Computed values

compound	symmetry	system	theory	remark	result
C10H13CuN3O7	P-1	-	r2SCAN+rVV10 shifted to the HSE06 gap	-	refractive index at long wavelengths 1.73; electronic permittivity 2.98; refractive index at 589 nm 1.77; birefringence at long wavelengths 0.391; birefringence at 589 nm 0.444; Abbe number 23
Y₂Pt₃ZnGa₄	P4̄m2, #115	-	r2SCAN	-	reflectance (450 nm) 40 %; reflectance (550 nm) 56 %; reflectance (633 nm) 64 %; reflectance (650 nm) 64 %
Sr₃Zn₂Sn₂	Immm, #71	under biaxial strain of +3% in the (001) plane	SevenNet-0 (machine-learned potential)	-	volume 32.5 Å³/atom
FeNi2Ir	Pmmn	-	r2SCAN	-	interband ε2 (0.5 eV) 47; interband ε2 (0.75 eV) 60; interband ε2 (1 eV) 48; interband ε2 (1.25 eV) 44; interband ε2 (1.5 eV) 41; interband ε2 (2 eV) 39
Na₂CuHgF₈	P1̄, #2	-	r2SCAN	-	energy above hull 36 meV/atom; cohesive energy 3.12 eV/atom; density 4.82 g/cm³; formation energy with spin-orbit coupling -1.998 eV/atom
ordered Hf₀.₅Ti₀.₅NiSn	Pm, #6	-	r2SCAN	-	mean Bader basin volume (Hf) 14.8 Å³; mean Bader basin volume (Ti) 11.5 Å³; mean Bader basin volume (Ni) 17.2 Å³; mean Bader basin volume (Sn) 23.6 Å³
Zr4MoZn3	P4/mmm	-	r2SCAN	-	wavelength (dip in reflectance) 690 nm; reflectance (dip in reflectance) 50 %
melt-quenched amorphous Si₄₀N₄₀O₂₀	-	bismuth incorporated on the silicon site (BiSi)	HSE06	this method missed its lab check in oxides; a learned potential made the glass; only 2 of 6 sites gave a value	standard deviation over sites of the vertical level above valence band (charge 0 to +1) 0.99 eV
AgAl3Sb2Te2	P-4m2	-	r2SCAN+rVV10	-	volume 29.8 Å³/atom
rhombohedral calcium cyanamide (011̄2)/tetragonal barium orthostannate (001) heterojunction	-	-	r2SCAN+rVV10 with HSE06 band edges	-	valence offset (film less substrate) 0.51 eV; conduction offset (film less substrate) 0.94 eV
AlNb3O6	R3m	-	r2SCAN	-	volume 12.0 Å³/atom
C16H15NO4S	P-1	-	r2SCAN+rVV10	-	formation energy -0.20 eV/atom